Zr2TiO3 (P-62m) / r²SCAN+U (remark: the magnetic order is undecided) / net moment 0.00 μB/formula unit
MgHg3Te4 (P-43m) / r²SCAN+rVV10 / magnetic moment per formula unit 0.00 μB
LaRbS2 (No. 166) / r²SCAN+rVV10 / net magnetic moment 0.00 μB/formula unit
MnCd15Sn16As24P8 (P1) / r²SCAN+rVV10 / magnetic moment 0.00 μB per formula unit
MnCl2 (I-42d) / PBE+U / net magnetic moment per f.u. 0.00 μ_B
As6HgSi3Zn2 (No. 24) / r2SCAN meta-GGA / total magnetic moment 0.00 μB/formula unit
antifluorite K2O / r2SCAN meta-GGA / magnetic moment per formula unit 0.00 μB
Au2CoInPd (No. 156) / vdW-DF-C09 / magnetic moment 0.00 μB per formula unit
Gd2H4S (R-3m) / r²SCAN+rVV10 / total spin moment per formula unit 0.00 μB
AsMn3Ni3P2 (No. 189) / DFT (PBE) (remark: not the ground state) / net magnetic moment 7.76 μB per formula unit
InO10Se2V2 (No. 1) / r2SCAN meta-GGA (remark: another spin order may be lower) / magnetic moment 3.0 μB/formula unit
CrNbP (No. 189) / DFT-LDA / magnetic moment per formula unit 0.00 μB
Ga4HNb6 (No. 6) / r2SCAN meta-GGA / total magnetic moment 0.00 μB/formula unit
K2Cu11S7 (C2) / r2SCAN meta-GGA / magnetic moment 0.00 μB/formula unit
CHfO2Sc2 (No. 194) / r2SCAN meta-GGA / magnetic moment 0.00 μB per formula unit
Cu15O8 (C2/m) / r²SCAN+U+rVV10 (remark: the magnetic order is undecided) / magnetic moment 0.85 μB/formula unit